Computed values

At the r²SCAN level, Ag2HgGeSe2S2 in C2 shows an electronic permittivity by r2SCAN of 8.83. At the r2SCAN+rVV10 level, the Ba5SiO4Br6(001) surface in C2/c (top layer a half layer of Br, then Ba, from the bulk band edges) shows a surface electron affinity of 0.67 eV. At the r2SCAN+rVV10 level, C10H18N8NiO2 in P-1 shows an electrons per atom (filled shells, Ni 3d) of 8.5, a band centre from the valence band top (filled shells, Ni 3d) of -1.50 eV, an electrons per atom (filled shells, C 2p) of 2.8, a band centre from the valence band top (filled shells, C 2p) of -5.84 eV, an electrons per atom (filled shells, O 2p) of 4.4 and a band centre from the valence band top (filled shells, O 2p) of -4.19 eV. At the r²SCAN level, Sc3CuIn3Si2 in P-62m shows a volume of 19.2 Å³/atom. According to r²SCAN, Ta7Ni in Im-3m has a bulk modulus of 203 GPa. At the r2SCAN shifted to the HSE06 gap level, CsRbNbF6 in P-31c shows a refractive index at long wavelengths of 1.46, an electronic permittivity of 2.14, a refractive index at 589 nm of 1.47, a birefringence at long wavelengths of 0.012, a birefringence at 589 nm of 0.013 and an onset of direct absorption at 1 per μm of 5.39 eV. According to r²SCAN, LaAlN2 in P212121 has a net moment of 0.00 μB/atom. According to r2SCAN+rVV10, LaOI in P4/nmm has an energy above hull of 0.0 meV/atom, a cohesive energy of 5.95 eV/atom, a density of 5.94 g/cm³ and a formation energy with spin-orbit coupling of -3.095 eV/atom. At the r²SCAN level, ThTiPt4Al2 in R-3m shows a mean Bader basin volume (Th) of 21.2 Å³, a mean Bader basin volume (Ti) of 8.4 Å³, a mean Bader basin volume (Pt) of 24.7 Å³ and a mean Bader basin volume (Al) of 6.4 Å³. According to r²SCAN, Au5In2 in C2/c has a states at the Fermi level of 0.27 per eV per atom. At the r²SCAN level, Ti4PN3 in P63/mmc shows a width of hyperbolic range of 0.00 eV and a mean interband ε2 from 800 to 2500 nm of 58. According to r2SCAN+rVV10, C20H18N2O6 in P-1 has a nearest neighbours (C–H) of 1.08 Å, a nearest neighbours (C–O) of 1.20 Å, a nearest neighbours (C–C) of 1.38 Å and a nearest neighbours (C–N) of 1.38 Å. At the r2SCAN+rVV10 level, GaAlS3 in C2/m shows an energy of formation of -0.93 eV/atom. According to r²SCAN, CaMg2As2 in P-3m1 (at a temperature of 600 K) has a frequency below which heat is carried in 100 nm grains (50%) of 91 cm-1 and a frequency below which heat is carried in 100 nm grains (90%) of 149 cm-1. At the r²SCAN level, Cd2HgS2Te in Imm2 (remark: without LO-TO splitting) shows a top optical phonon of 271 cm-1. According to DD-RSH-CAM, Te on Zn's site in wurtzite ZnTe in P63mc has a transition level above valence band (+2/+1) of 0.23 eV, a transition level below conduction band (+2/+1) of 2.60 eV, a transition level above valence band (+1/0) of 0.60 eV, a transition level below conduction band (+1/0) of 2.24 eV, a transition level above valence band (0/-1) of 1.66 eV and a transition level below conduction band (0/-1) of 1.17 eV. At the r²SCAN level, TiW2 in I4/mmm shows a reflectance (450 nm) of 54 %, a reflectance (550 nm) of 55 %, a reflectance (633 nm) of 57 % and a reflectance (650 nm) of 58 %. According to r²SCAN, Li2CrO4·2H2O in P212121 has an energy above hull of 2 meV/atom, a cohesive energy of 4.18 eV/atom and a density of 2.20 g/cm³. Measurements on it find a density of 2.15 g/cm³ (orthorhombic). At the r²SCAN level, Fe2Ni6Ge in C2/m shows a mean Bader charge (Fe) of 0.49 e, a mean Bader charge (Ni) of -0.16 e and a mean Bader charge (Ge) of -0.03 e. At the r2SCAN+U and HSE06 level, AlTaVO6 in P42nm (remark: has imaginary modes) shows an electronic permittivity of 5.12, a refractive index of 2.26, a birefringence of 0.076, a reflectance below the gap of 0.150, an electronic polarisability of 12.6 Å³ per formula unit and a highest polar longitudinal frequency of 861 cm-1. According to r²SCAN, Y3Mg3PdAg2 in P-62m has a states at the Fermi level of 0.97 per eV per atom. At the DFT-LDA level, a substitutional Bi impurity at the Si site (BiSi) (site 6 of 7) in Si7C3Ge4 in P1 (1 of 14 replaced) shows a density of states within about 0.4 eV of the Fermi level of 0.121 states/eV per atom. According to r²SCAN, Mg4AgAu15 in P4/mmm has a reflectance (450 nm) of 52 %, a reflectance (550 nm) of 64 %, a reflectance (633 nm) of 79 % and a reflectance (650 nm) of 82 %. According to r²SCAN, Ba2PdCrO6 in P-3m1 has a site moments (Cr) of 1.61 μB.